crystal & symmetry & case & theory & cleaving energy [J/m²] \\
\hline
3R-MoS2 & R3m & sheet, 2 layers & PBE+D3(BJ) & 0.55 \\
gray As & R-3m & 2D sheet, 1 ML & PET-OMat-S+D3(BJ) (machine-learned potential) & 0.64 \\
CdCl$_{2}$ & R-3m & 2D sheet, thickness of 3 layers & PBE+D3(BJ) & 0.20 \\
In$_{2}$O$_{2}$ClBr & Pmm2 & 2D sheet, 1 ML & DFT (LDA) & 0.24 \\
MoSeTe & P-3m1 & 2D sheet, thickness of 3 layers & optB88-vdW & 0.39 \\
PbBr$_{2}$ & R-3m & 2D sheet, thickness of 5 layers & rVV10 & 0.24 \\
BiSbTe$_{3}$ & R3m & 2D sheet, 1 ML & r²SCAN+rVV10 & 0.31 \\
matlockite-type BiOCl & - & 2D sheet, thickness of 2 layers & PBE+D4 & 0.40 \\